Computed values

Ta3SBr7 in Cm / HSE06 + SOC / thermoelectric power of the undoped crystal at 900 K -491 uV/K
triclinic niobium trisulfide / HSE06 + SOC / thermoelectric power of the undoped crystal at 600 K -584 uV/K / thermoelectric power of the undoped crystal at 900 K -451 uV/K
PdSiSe3 in C2/m / r2SCAN + SOC (remark: The undoped crystal's own electrons and holes change the coefficient by 10 μV/K or more up to 10¹⁸ per cm³ at 900 K, and the second set's often at heavier doping and lower temperature too. Those values hang on the gap, and on giving electrons and holes the same relaxation time. r2SCAN usually makes a gap too narrow) / Seebeck coefficient α (undoped, direction of maximum σ, T = 600 K) -836 uV/K / Seebeck coefficient α (undoped, direction of maximum σ, T = 900 K) -578 uV/K / thermopower S at 600 K (undoped, direction of second-highest electrical conductivity) -662 uV/K / thermopower S at 900 K (undoped, direction of second-highest electrical conductivity) -478 uV/K
ordered Ba₁.₅Ca₀.₅Ge in Ibam / r2SCAN + SOC (remark: The undoped crystal's own electrons and holes change the coefficient by 10 μV/K or more up to 10¹⁸ per cm³ at 300 K, up to 10¹⁹ at 600 K and up to 10²⁰ at 900 K, and the second set's often at heavier doping and lower temperature too. Those values, of which some even have their sign reversed, hang on the gap, and on giving electrons and holes the same relaxation time. r2SCAN usually makes a gap too narrow. HSE06 gives these bands a gap of 0.33 eV) / thermoelectric power of the undoped crystal at 300 K -128 uV/K / thermoelectric power of the undoped crystal at 600 K -64 uV/K / thermoelectric power of the undoped crystal at 900 K -41 uV/K
WC-type niobium mononitride in P-6m2 / r2SCAN + SOC (remark: The undoped crystal's own electrons and holes change the coefficient by 10 μV/K or more up to 10²⁰ per cm³ at 300 K, up to 10²¹ at 600 K and up to 10²¹ at 900 K, and the second set's often at heavier doping and lower temperature too. Those values hang on the overlap, and on giving electrons and holes the same relaxation time. r2SCAN can close a real gap. HSE06 gives these bands no gap) / thermoelectric power of the undoped crystal at 300 K 29 uV/K / thermoelectric power of the undoped crystal at 600 K 49 uV/K / thermoelectric power of the undoped crystal at 900 K 61 uV/K
tin(II) sulfide in Cmc2₁ / HSE06 + SOC / undoped a-axis Seebeck coefficient at 900 K -40 uV/K / b-axis Seebeck coefficient αb (undoped, T = 900 K) -658 uV/K / undoped thermopower at 900 K with ∇T along c 305 uV/K
SrAlGeF in P4/nmm / HSE06 + SOC / undoped a-axis Seebeck coefficient at 300 K 35 uV/K / undoped a-axis Seebeck coefficient at 600 K 50 uV/K / undoped a-axis Seebeck coefficient at 900 K 51 uV/K
BaBiSe₂F in P4/nmm / r2SCAN + SOC (remark: The undoped crystal's own electrons and holes change the coefficient by 10 μV/K or more up to 10¹⁹ per cm³ at 600 K and up to 10²⁰ at 900 K, and the second set's often at heavier doping and lower temperature too. Those values, of which some even have their sign reversed, hang on the gap, and on giving electrons and holes the same relaxation time. r2SCAN usually makes a gap too narrow. HSE06 gives these bands a gap of 0.54 eV) / thermoelectric power of the undoped crystal at 300 K -420 uV/K / thermoelectric power of the undoped crystal at 600 K -297 uV/K / thermoelectric power of the undoped crystal at 900 K -234 uV/K